Calculated properties

PBE run on zinc-blende GaP (space group F-43m) finished: unit cell volume = 166.7 Å³, number of atoms in the cell = 8
r2SCAN+rVV10 run on triclinic C12H20AuF6N4Sb (space group P-1) finished: unit cell volume = 418.9 Å³, number of atoms in the cell = 44
r²SCAN run on hexagonal WN2 (space group P-6m2) finished: cell volume V (Z = 1) = 28.55 Å³
r²SCAN run on rhombohedral CuSc2O (space group R3m) finished: volume of the conventional unit cell (hexagonal axes) = 174.7 Å³, number of atoms in the cell = 12
LDA run on trigonal BaPtWO6 (space group P312) finished: cell volume V = 132.3 Å³, number of formula units Z = 1, volume per atom = 14.70 Å³
r²SCAN run on cubic Hf2MoIn (space group Fm-3m) finished: conventional cell volume (Z = 4) = 315.2 Å³
EAM (force field) run on orthorhombic Fe2Co3Pt (space group Cmmm) finished: volume of the unit cell = 137.2 Å³, number of atoms in the cell = 12
PBEsol run on orthorhombic AlIn3Sb2Bi2 (space group Fmm2) finished: volume of the unit cell = 1110 Å³, number of atoms in the cell = 32
r²SCAN run on Na5YMo4O16 (space group I41/a) finished: unit-cell volume = 1467 Å³, number of atoms in the cell = 104, volume per atom = 14.11 Å³
r²SCAN run on SrAgAl (space group C2/m) finished: unit cell volume = 1212 Å³, number of atoms in the cell = 48, volume per atom = 25.26 Å³
PET-MAD-S 1.6 (machine-learned potential) run on hexagonal Li3AgGa2Al3 (space group P-62m) finished: volume of the conventional unit cell (9 atoms) = 144.2 Å³, volume per atom = 16.02 Å³
HSEsol run on ZnIn2Te4 (space group I-4) finished: cell volume V = 459.6 Å³, number of atoms in the cell = 14
r2SCAN+rVV10 run on monoclinic Li2CrI4 (space group C2/m) finished: volume of the conventional unit cell = 413.4 Å³, number of atoms in the cell = 14
PET-OMat-S (machine-learned potential) run on rhombohedral Zr2AgGa3 (space group R-3m) finished: unit-cell volume (hexagonal axes) = 321.4 Å³, number of formula units Z = 3
PET-OMat-S+D3(BJ) (machine-learned potential) run on InSeBr (space group P63mc) finished: unit-cell volume = 169.1 Å³, number of atoms in the cell = 6
r²SCAN run on tetragonal CsRb2ReO4 (space group I-42m) finished: volume of the conventional unit cell = 349.3 Å³, number of formula units Z = 2
r²SCAN run on tetragonal V4Mn5Zn (space group P4/mmm) finished: cell volume (10 atoms) = 136.5 Å³
PBE run on hexagonal TaN (space group P6_3/mmc) finished: cell volume V = 43.02 Å³, number of atoms in the cell = 4
r²SCAN run on tetragonal Rb2AgSbO4 (space group P4/mmm) finished: unit-cell volume = 133.0 Å³, number of formula units Z = 1, volume per atom = 16.62 Å³
MACE-MPA-0 (machine-learned potential) run on Sn3Bi2 (space group Pn-3m) finished: conventional cell volume (10 atoms) = 395.8 Å³
PET-MAD-S 1.6 (machine-learned potential) run on rhombohedral NaSnS2 (space group R-3m) finished: unit cell volume (hexagonal axes) = 265.7 Å³, number of formula units Z = 3
PET-OMAD-S (machine-learned potential) run on orthorhombic YMoN3 (space group Ama2) finished: cell volume V = 288.8 Å³, number of atoms in the cell = 20
r2SCAN+rVV10 run on Ca3InSn3 (space group P-1) finished: conventional cell volume = 405.3 Å³, number of atoms in the cell = 14, volume per atom = 28.95 Å³
r2SCAN+D3(BJ) run on SrCa2F6 (space group P-31m) finished: cell volume (Z = 1) = 149.3 Å³
r²SCAN run on cubic Y4Sb2Se3 (space group P-43m) finished: volume of the unit cell = 327.8 Å³, number of formula units Z = 1
r²SCAN run on monoclinic YAuSi2 (space group P2_1/m) finished: unit cell volume (Z = 2) = 151.4 Å³
EAM (force field) run on hexagonal Co3Pd (space group P-6m2) finished: volume of the unit cell = 48.85 Å³, number of formula units Z = 1, volume per atom = 12.21 Å³
MACE-MPA-0 (machine-learned potential) run on trigonal BaSrReSnO6 (space group P3m1) finished: conventional cell volume (Z = 1) = 201.4 Å³
PET-OMat-S (machine-learned potential) run on α-WP2 finished: unit-cell volume (12 atoms) = 179.0 Å³, volume per atom = 14.92 Å³
PBEsol run on tetragonal SrAg2GeP (space group I4mm) finished: unit cell volume = 200.2 Å³, number of formula units Z = 2, volume per atom = 20.02 Å³
HSE06 run on monoclinic MgRuO4Cl (space group C2/m) finished: unit cell volume (Z = 4) = 503.9 Å³, volume per atom = 18.00 Å³
r²SCAN run on cubic PbO (space group P2_13) finished: unit cell volume (Z = 4) = 158.0 Å³